DFT results

With r2SCAN+rVV10, we obtain for Rb₃Cd₂Cl₇ (I4/mmm, No. 139) (remark: doubtful) an orientationally averaged effective hole mass (harmonic average) of 1.934 m₀.
With rev-vdW-DF2, we obtain for ordered Cd₀.₈Zn₀.₂S (I4̄m2, No. 119) an orientationally averaged effective hole mass (harmonic average) of 0.281 m₀.
With HLE16, we obtain for CdHgZn₄O₆ (P3m1, No. 156) an orientationally averaged effective hole mass (harmonic average) of 1.431 m₀.
Calculations on YAgS₂ (C2/m, No. 12) with r2SCAN+D3(BJ)-ATM+SOC yield an orientationally averaged effective hole mass (harmonic average) of 0.478 m₀.
Calculations on AlHfTaO6 (P42nm) with r2SCAN+D3(BJ)-ATM yield an orientationally averaged effective hole mass (harmonic average) of 1.958 m₀.
Calculations on Li₃N (P6/mmm, No. 191) (biaxial ε_∥ = -2.4%, (0001) plane) with LDA yield an orientationally averaged effective hole mass (harmonic average) of 1.335 m₀.
With r2SCAN+D3(BJ), we obtain for CaCd₃F₄Cl₄ (Pm, No. 6) (remark: doubtful) an orientationally averaged effective hole mass (harmonic average) of 2.150 m₀.
With LDA, we obtain for KSrHgSb (P4̄3m, No. 215) an orientationally averaged effective hole mass (harmonic average) of 0.283 m₀.
With r²SCAN, we obtain for MoSeTe (P6₃mc, No. 186) an orientationally averaged effective hole mass (harmonic average) of 1.060 m₀.
Calculations on BaAl₂ZrO₆ (P3̄m1, No. 164) with PBEsol yield an orientationally averaged effective hole mass (harmonic average) of 1.357 m₀.
Calculations on InGaAl3Sb5 (Imm2) with r²SCAN yield an orientationally averaged effective hole mass (harmonic average) of 0.150 m₀.
With BEEF-vdW, we obtain for Cu₄ZrTe₄ (I4̄2m, No. 121) an orientationally averaged effective hole mass (harmonic average) of 0.627 m₀.
Calculations on SrHfN₂O₈ (P3̄, No. 147) with MGGAC (remark: doubtful) yield an orientationally averaged effective hole mass (harmonic average) of 1.777 m₀.
With mBJ, we obtain for Lu₃AlO₆ (R3, No. 146) (9 GPa) (remark: doubtful) an orientationally averaged effective hole mass (harmonic average) of 2.586 m₀.
With HSEsol, we obtain for Na₃CrH₆ (C2/m, No. 12) (remark: doubtful) an orientationally averaged effective hole mass (harmonic average) of 1.406 m₀.